Simulation summary

Sc8Te3Se9 in C2 by MACE-MPA-0 (machine-learned potential) -> volume of the unit cell 1039 Å³, number of atoms in the cell 40, volume per atom 25.97 Å³
Mo3SnS4Se4 in Pmm2, no. 25 by PBE+D3(BJ) -> volume of the unit cell (12 atoms) 238.6 Å³
KNbB2O6 in Pna2_1, no. 33 by r2SCAN+rVV10 -> volume of the unit cell 513.2 Å³, number of atoms in the cell 40
Zr3Mn4Si4 in Immm, no. 71 by r2SCAN -> volume of the unit cell 342.8 Å³, number of atoms in the cell 22
Mg2Fe2Se5 in C2/m by r2SCAN+rVV10 -> volume of the unit cell (Z = 4) 762.1 Å³, volume per atom 21.17 Å³
SrAu2InAl in I-4m2 by r2SCAN -> volume of the unit cell (Z = 2) 232.1 Å³
Cu4SiGeSe6 in Cm, no. 8 by HSE06 -> volume of the unit cell 514.3 Å³, number of atoms in the cell 24
Th3ZrC4 in R-3m, no. 166 by HSE06 -> volume of the unit cell (hexagonal axes, Z = 3) 421.2 Å³, volume per atom 17.55 Å³
MgV4C4 in I4/m by PBEsol -> volume of the unit cell 182.0 Å³, number of formula units Z 2
ordered In0.5Al0.5Se in Cm, no. 8 by PBEsol -> volume of the unit cell (16 atoms) 412.3 Å³
MAX-phase Zr2InN by MACE-MPA-0 (machine-learned potential) -> volume of the unit cell 140.4 Å³, number of atoms in the cell 8
La4Po3Te in Pm-3m, no. 221 by r2SCAN -> volume of the unit cell (8 atoms) 288.7 Å³
Pb2MnNSb in P4/mmm, no. 123 by PBEsol (remark: not the ground state) -> volume of the unit cell (Z = 1) 110.3 Å³
FeIr2B in P-6m2, no. 187 by r2SCAN -> volume of the unit cell (4 atoms) 48.24 Å³, volume per atom 12.06 Å³
Y2ScZn6Al6 in Fmmm, no. 69 by PBEsol -> volume of the unit cell (Z = 4) 1051 Å³
Hg2SeTe in P3m1 by revTPSS -> volume of the unit cell 131.3 Å³, number of formula units Z 1
Zr2Al4C5 in R-3m by r2SCAN -> volume of the unit cell (hexagonal axes) 397.0 Å³, number of formula units Z 3
sodium copper trifluoride in P2_1/c, no. 14 by r2SCAN+U -> volume of the unit cell (20 atoms) 232.2 Å³, volume per atom 11.61 Å³
Ca3PbGe2O8 in C2 by PBEsol -> volume of the unit cell (28 atoms) 402.1 Å³
RbCuNi2S4 in Cmmm, no. 65 by r2SCAN -> volume of the unit cell 374.4 Å³, number of atoms in the cell 16, volume per atom 23.40 Å³
bismuth chloride in P-3, no. 147 by r2SCAN+D4 -> volume of the unit cell (8 atoms) 219.6 Å³, volume per atom 27.45 Å³
Ti2VZnN in P4/mmm, no. 123 by r2SCAN -> volume of the unit cell (5 atoms) 66.05 Å³
Mg2ZrTiIr2Zn2 in P-4m2 by SevenNet-0 (machine-learned potential) -> volume of the unit cell (8 atoms) 131.3 Å³
In2AgAu3Sn3 in P3m1, no. 156 by r2SCAN -> volume of the unit cell (9 atoms) 212.4 Å³